First-principles data

monoclinic C₁₂H₈Cl₂N₂O₂Os (space group Pc, #7) was studied in r2SCAN+rVV10, where its distance to the convex hull equals 218 meV per atom, its atomization energy per atom equals 5.35 eV atom⁻¹, its ρ equals 2.40 g/cm3 and its formation energy per atom including spin-orbit coupling equals -0.248 eV atom⁻¹.
Within r2SCAN+rVV10, orthorhombic Sc(SeH)Se (space group Pmn2₁, #31) is found to have a distance to the convex hull of 17 meV per atom, an atomization energy per atom of 4.21 eV atom⁻¹ and a ρ of 4.02 g/cm3.
rhombohedral SrPd(SO₄)₂ (space group R3̄, #148) was studied in r²SCAN, where its distance to the convex hull equals 39 meV per atom, its atomization energy per atom equals 4.59 eV atom⁻¹ and its ρ equals 4.37 g/cm3.
orthorhombic Pu₂NCl₃ (space group Iba2, #45) was studied in r2SCAN+U, where its distance to the convex hull equals 0.0 meV per atom and its ρ equals 7.14 g/cm3.